Calculated properties

We ran r2SCAN+D3(BJ) on Bi₂SbAsSe₂Te₄ (space group Pm) and found that its mean distance from Sb to its 6 nearest neighbours is 3.002 Å and its mean distance from As to its 6 nearest neighbours is 2.911 Å.